First-principles data

When monoclinic Ni3ZnSi5 (space group C2/c) is calculated with r²SCAN, the Drude plasma energy ħΩ_p is 5.29 eV, the rms Fermi velocity ⟨v_F²⟩^(1/2) is 7.94 ×10⁵ m/s, the λ × ρ0 is 15.7 ×10⁻¹⁶ Ω m², the minimum plasma frequency is 4.72 eV, the largest principal plasma frequency is 5.85 eV and the ρλ product along the best axis is 13.4 ×10⁻¹⁶ Ω m².